Crystal  Space group  Method  Result
strontium palladium germanide (SrPd2Ge)  Pmmn, orthorhombic  r2SCAN meta-GGA  Sr 4d partial density of states at the Fermi level per eV per Sr atom 0.24; Pd 4d partial density of states at the Fermi level per eV per Pd atom 0.25; Ge 4s partial density of states at the Fermi level per eV per Ge atom 0.045; Ge 4p partial density of states at the Fermi level per eV per Ge atom 0.59
B82-Zr2Al  P63/mmc, hexagonal  r2SCAN meta-GGA  Zr 4d partial density of states at the Fermi level per eV per Zr atom 1.08; Al 3p partial density of states at the Fermi level per eV per Al atom 0.20
Mg-Zn-Ga compound MgZn6Ga2  Immm, orthorhombic  r2SCAN meta-GGA  Zn 3d partial density of states at the Fermi level per eV per Zn atom 0.009; Ga 4s partial density of states at the Fermi level per eV per Ga atom 0.15; Ga 4p partial density of states at the Fermi level per eV per Ga atom 0.29
La-Mg-Al compound La4Mg3Al  R-3m, rhombohedral  r2SCAN meta-GGA  La 5d partial density of states at the Fermi level per eV per La atom 1.51; La 4f partial density of states at the Fermi level per eV per La atom 0.14; Al 3p partial density of states at the Fermi level per eV per Al atom 0.68
Ti4GeSi  P4/mcc  r2SCAN meta-GGA  Ti 3d partial density of states at the Fermi level per eV per Ti atom 0.57; Ge 4s partial density of states at the Fermi level per eV per Ge atom 0.010; Ge 4p partial density of states at the Fermi level per eV per Ge atom 0.070; Si 3p partial density of states at the Fermi level per eV per Si atom 0.069
Cr-Mn-Pd compound CrMnPd14  P4/mmm, tetragonal  r2SCAN meta-GGA  Cr 3d partial density of states at the Fermi level per eV per Cr atom 1.60; Mn 3d partial density of states at the Fermi level per eV per Mn atom 0.093; Pd 4d partial density of states at the Fermi level per eV per Pd atom 1.13
K2LiTlSb2  Ibam  r2SCAN+rVV10  Tl 6s partial density of states at the Fermi level per eV per Tl atom 0.040; Tl 6p partial density of states at the Fermi level per eV per Tl atom 0.005; Sb 5s partial density of states at the Fermi level per eV per Sb atom 0.001; Sb 5p partial density of states at the Fermi level per eV per Sb atom 0.19
Mg-Zr-Co-Ni compound MgZrCoNi  F-43m, cubic  r2SCAN meta-GGA  Zr 4d partial density of states at the Fermi level per eV per Zr atom 0.57; Co 3d partial density of states at the Fermi level per eV per Co atom 0.20; Ni 3d partial density of states at the Fermi level per eV per Ni atom 0.35
Y-Mg-Ag compound Y3MgAg2  P4/mmm, tetragonal  r2SCAN meta-GGA  Y 4d partial density of states at the Fermi level per eV per Y atom 1.06; Ag 4d partial density of states at the Fermi level per eV per Ag atom 0.060
Ni7As2Te  I4/mmm  r2SCAN meta-GGA  Ni 3d partial density of states at the Fermi level per eV per Ni atom 0.68; As 4s partial density of states at the Fermi level per eV per As atom 0.035; As 4p partial density of states at the Fermi level per eV per As atom 0.36; Te 5s partial density of states at the Fermi level per eV per Te atom 0.092; Te 5p partial density of states at the Fermi level per eV per Te atom 0.35
ScTiCoIr  F-43m  r2SCAN meta-GGA  Sc 3d partial density of states at the Fermi level per eV per Sc atom 0.24; Ti 3d partial density of states at the Fermi level per eV per Ti atom 0.60; Co 3d partial density of states at the Fermi level per eV per Co atom 0.14; Ir 5d partial density of states at the Fermi level per eV per Ir atom 0.081
Ca-Mg-Ni compound Ca6MgNi  R-3m, rhombohedral  r2SCAN meta-GGA  Ca 3d partial density of states at the Fermi level per eV per Ca atom 0.47; Ni 3d partial density of states at the Fermi level per eV per Ni atom 0.13
La-Y-Sc compound LaYSc  P4/nmm, tetragonal  r2SCAN meta-GGA  La 5d partial density of states at the Fermi level per eV per La atom 0.97; La 4f partial density of states at the Fermi level per eV per La atom 0.10; Y 4d partial density of states at the Fermi level per eV per Y atom 1.06; Sc 3d partial density of states at the Fermi level per eV per Sc atom 1.35
Ba-Au-Ga-Al compound Ba2Au3GaAl4  P-4m2, tetragonal  r2SCAN meta-GGA  Ba 5d partial density of states at the Fermi level per eV per Ba atom 0.71; Au 5d partial density of states at the Fermi level per eV per Au atom 0.093; Ga 4s partial density of states at the Fermi level per eV per Ga atom 0.054; Ga 4p partial density of states at the Fermi level per eV per Ga atom 0.32; Al 3p partial density of states at the Fermi level per eV per Al atom 0.62
Sc3AuGa5  P-62m  r2SCAN meta-GGA  Sc 3d partial density of states at the Fermi level per eV per Sc atom 0.64; Au 5d partial density of states at the Fermi level per eV per Au atom 0.090; Ga 4s partial density of states at the Fermi level per eV per Ga atom 0.026; Ga 4p partial density of states at the Fermi level per eV per Ga atom 0.14
CuMn4AlSe8  F-43m  r2SCAN meta-GGA  Cu 3d partial density of states at the Fermi level per eV per Cu atom 0.29; Mn 3d partial density of states at the Fermi level per eV per Mn atom 0.31; Al 3p partial density of states at the Fermi level per eV per Al atom 0.042; Se 4p partial density of states at the Fermi level per eV per Se atom 0.46